{"compound": "NbLi2SbO6", "space_group": "R3", "method": "SevenNet-l3i5 (machine-learned potential)", "conventional cell volume (hexagonal axes) [Å³]": 353.0, "number of formula units Z": 3}
{"compound": "NiSb2", "space_group": "Pa-3", "method": "r2SCAN+rVV10", "conventional cell volume (Z = 4) [Å³]": 243.6}
{"compound": "P2Te2S", "space_group": "R-3m", "method": "HSE06+D3(BJ)", "conventional cell volume (hexagonal axes) [Å³]": 320.1, "number of atoms in the cell": 15, "volume per atom [Å³]": 21.34}
{"compound": "In4SiGe3P4", "space_group": "Cm", "method": "Hartree-Fock", "conventional cell volume (24 atoms) [Å³]": 612.0}
{"compound": "Au2CoLa5", "space_group": "Pbam", "method": "r2SCAN", "conventional cell volume [Å³]": 465.3, "number of formula units Z": 2}
{"compound": "TaZrSi2", "space_group": "Pmn21", "method": "PBEsol", "conventional cell volume [Å³]": 129.7, "number of atoms in the cell": 8}
{"compound": "Ca4RhIn3", "space_group": "Pmm2", "method": "SevenNet-l3i5 (machine-learned potential)", "conventional cell volume [Å³]": 227.2, "number of atoms in the cell": 8}
{"compound": "K2FeAs2O8", "space_group": "P-3", "method": "r2SCAN+U", "conventional cell volume (13 atoms) [Å³]": 202.9}
{"compound": "SnNiPd6", "space_group": "P4/mmm", "method": "SOGGA", "conventional cell volume [Å³]": 115.7, "number of atoms in the cell": 8}
{"compound": "wurtzite mercury selenide", "space_group": "P63mc", "method": "PBEsol", "remark": "doubtful", "conventional cell volume [Å³]": 116.4, "number of formula units Z": 2, "volume per atom [Å³]": 29.09}
{"compound": "TaPd3TeSe7", "space_group": "Pm", "method": "HSE06+D3(BJ)", "conventional cell volume [Å³]": 243.7, "number of formula units Z": 1, "volume per atom [Å³]": 20.31}
{"compound": "BaZn3Ga", "space_group": "I4mm", "method": "PET-OMAD-S (machine-learned potential)", "conventional cell volume (Z = 2) [Å³]": 212.3}